DFT results

Within r²SCAN, V6Si5(010) surface (space group Ibam) (outermost layer a half layer of Si, subsurface VSi) is found to have an isotropic part of the surface stress tensor (positive for tension) of 3.2 N/m.
CoPd2Al3 (space group P4/mmm) was studied in r²SCAN, where its Co 3d partial density of states at the Fermi level per eV per Co atom equals 0.46, its Pd 4d partial density of states at the Fermi level per eV per Pd atom equals 0.22 and its Al 3p partial density of states at the Fermi level per eV per Al atom equals 0.24.
LiAlB2O5 (space group C2/c) was studied in r²SCAN (remark: without LO-TO splitting), where its maximum zone-center phonon frequency (no LO-TO splitting) equals 1533 cm-1.
Within r2SCAN+rVV10, RbMnNpS4 (space group P2_1/m) is found to have a DOS-weighted average of E − EF over occupied Np 5f states of -0.95 eV, a n(S 3p) per atom summed over filled states of 4.6 and a DOS-weighted average of E − EF over occupied S 3p states of -2.84 eV.
The point defect Si(i) in high-pressure clinoenstatite (MgSiO3) (space group C2/c) (at the allowed chemical potentials that minimize its formation energy) was studied in r2SCAN with HSE06 band edges, where its defect formation energy E^f for a mid-gap Fermi level equals 5.64 eV.
an orthorhombic NiSb2(010)/tetragonal Fe2B(001) junction was studied in r2SCAN+rVV10, where its work of separation equals 2.18 J m-2, its shortest film–substrate distance equals 2.02 Å and its ΔΦ (NiSb2 relative to Fe2B) equals -0.49 eV.
La3ONSe2 (space group C2/m) was studied in r²SCAN, where its frequency of the strongest IR mode equals 270 cm-1, its IR intensity of the most intense mode equals 1369 km/mol, its combined IR intensity of all vibrational modes equals 6305 km/mol and its maximum polar LO phonon wavenumber equals 583 cm-1.
ReIr5 (space group Cmmm) was studied in r²SCAN, where its density of states N(E) averaged over approximately EF ± 0.4 eV equals 0.719 states/eV per atom and its highest phonon frequency at q = 0 for the cell used in the calculation equals 206.8 cm-1.
Ni2In-type MnCoGe (under biaxial strain of +2.4% in the (10-10) plane) was studied in r²SCAN, where its volume equals 13.1 A^3/atom.
The As(Si)–V(Ge) complex in zinc-blende Si0.5Ge0.5 (ordered alloy phase) was studied in HSE (remark: As_Si–v_Ge(-2) can rearrange into a lower defect; v_Ge(-3) can rearrange into a lower defect), where its E_bind (Fermi energy at the conduction band edge, positive if bound) equals 1.75 eV.
Experiment gives unstrained GaAs (F-43m) a band gap of 1.5 eV (0 K). zinc-blende GaAs (space group F-43m) (+1.2% uniaxial strain along [111]) was studied in N12-SX, where its theoretical Eg^dir equals 1.275 eV, its total energy per atom referenced to zero strain equals 2.570 meV/atom and its uniaxial normal stress (compression negative) equals 1.695 GPa.
Within rev-vdW-DF2, perovskite SmScO3 is found to have an elastic stiffness coefficient c33 of 283 GPa, an elastic stiffness coefficient c44 of 84.8 GPa and an elastic stiffness coefficient c66 of 104 GPa.
Within r²SCAN, YPt2GeSi (space group P4/nmm) is found to have an interband ε2 at 3 eV of 11 and an interband ε2 at 5 eV of 8.1.
KPuSiSe4 (space group P-1) was studied in r2SCAN+rVV10, where its E_hull equals 0.0 meV/atom, its cohesive energy (E_coh) equals 4.21 eV per atom, its density equals 5.32 g/cm^3 and its spin-orbit-corrected formation energy per atom equals -1.304 eV per atom.
Within r²SCAN, Tl3Cd2F7 (space group I4/mmm) is found to have an electron effective mass in the ab plane of 0.59 m_0 and a conduction-band effective mass along c of 3.9 m_0.
AgZn3Al4 (space group C2/m) was studied in r²SCAN, where its reflectivity (450 nm) equals 86 %, its reflectivity (550 nm) equals 85 %, its reflectivity (633 nm) equals 84 % and its reflectivity (650 nm) equals 84 %.
Within r²SCAN, BaCa2Pd9 (space group R-3m) is found to have a resistivity–mean free path product along the worst axis of 37.4 ×10⁻¹⁶ Ω m².
Within r2SCAN+rVV10, BaSrAgBi (space group F-43m) is found to have an electron effective mass for density of states calculations of 0.93 m_0, a conduction band effective density of states Nc at room temperature of 2.3e+19 cm⁻³, an energy distance from the lowest conduction band to the next of 0.79 eV, a hole effective mass mh* of 0.20 m_0, a hole DOS mass mdh of 1.1 m_0 and an effective DOS Nv (T = 300 K) of 2.9e+19 cm⁻³.
amorphous Sb43Ge24Se26Te7 was studied in r2SCAN with HSE06's shift (remark: a learned potential made the glass), where its RI at 1550 nm equals 4.636.
MgRuO4 (space group P2/c) was studied in GW (G₀W₀@r2SCAN), where its QP renormalization factor Z_VBM equals 0.65 and its Z_CBM equals 0.66.
Within r²SCAN, MgZr2N(10-14) surface (space group R-3m) (outermost layer Zr, subsurface MgN) is found to have an electron work function of 3.69 eV.
Within HSE, Ba2La3Ti3NbO15 (space group P3c1) is found to have a theoretical energy gap of 4.34 eV.
Within PET-OMAD-S (machine-learned potential), the point defect Sn(Sb) in BaCuSbSe3 (space group P-1) (1 of 6 replaced) is found to have an energy of substitution of -0.36 eV.
TaCoAl2 (space group P4/mmm) was studied in r²SCAN, where its interband ε2 at 3 eV equals 13 and its interband ε2 at 5 eV equals 7.8.